| crystal | space group | method | superconducting temperature by anisotropic Eliashberg theory in r2SCAN, with any correction for spin-orbit coupling [K] |
|---|---|---|---|
| yttrium gallium phosphide (Y2GaP) | Cmcm | anisotropic Eliashberg theory in r2SCAN | 0.0 |